First-principles data

La2YScO6 (P21/c); DFT-HSE06; shortest Y nearest-neighbour distance 2.230 Å; largest Y–ligand distance in the first coordination shell 2.260 Å
BaAg2SnS2Se2 (C2); DFT-r2SCAN; formation enthalpy -0.91 eV/atom